Zn<sub>2</sub>Au<sub>4</sub>MgLa (space group R-3m) was studied in r²SCAN, where its first-neighbor distance r(Au–Zn) equals 2.71 Å, its first-neighbor distance r(Mg–Au) equals 2.71 Å and its first-neighbor distance r(La–Au) equals 3.14 Å.
Within r²SCAN, Rh<sub>2</sub>Ni<sub>3</sub> (space group Immm) is found to have a first-neighbor distance r(Ni–Rh) of 2.53 Å and a shortest Ni–Ni distance of 2.56 Å.